Simulation summary

Task: estimate the r2SCAN+rVV10 result for FeBSe₃ in Pnma.
Answer: cell volume 1367 Å³ and number of formula units Z 8

Task: estimate the r2SCAN result for ordered Al₀.₁₂₅In₀.₁₂₅Ga₀.₇₅Sb in F4̄3m.
Answer: conventional cell volume 1902 Å³ and number of atoms in the cell 64

Q: What does r2SCAN give for HfNb3CN3 in Pm-3m?
A: The cell volume V (Z = 1) is 88.59 Å³.

Q: What does PET-MAD-S 1.6 (machine-learned potential) give for Cs3Bi2AsF18 in P-3?
A: The unit-cell volume is 442.2 Å³, the number of formula units Z is 1 and the volume per atom is 18.42 Å³.

Q: What does r2SCAN give for Sc₂Ni₅GaB₂ in P4/mbm?
A: The unit cell volume is 230.2 Å³ and the number of atoms in the cell is 20.

Task: estimate the r2SCAN result for Sr₂MgNiMn₄O₁₂ in C2/m.
Answer: volume of the conventional unit cell (Z = 2) 505.2 Å³

Q: What does r2SCAN+D3(BJ) give for Hf₂Sn₂S₅Se₃ in Pm?
A: The volume of the unit cell is 289.2 Å³, the number of formula units Z is 1 and the volume per atom is 24.10 Å³.

Task: estimate the MACE-MPA-0 (machine-learned potential) result for Ga₆N₅As in P3m1.
Answer: volume of the conventional unit cell 157.8 Å³ and number of atoms in the cell 12